Simulation summary

orthorhombic Cu1 Ni3 O6 [#65], neutral O-site vacancy (VO) by r2SCAN with the RPA's correction => oxygen vacancy energy E_vac with the random-phase approximation (RPA) correction 1.21 eV